Simulation summary

SbH3 [Ama2] was studied in vdW-DF-cx, where its conventional cell volume equals 294.4 Å³ and its number of formula units Z equals 4.
OsIr3Al4 [P4/mmm] was studied in DFT-r2SCAN, where its unit cell volume (8 atoms) equals 107.1 Å³.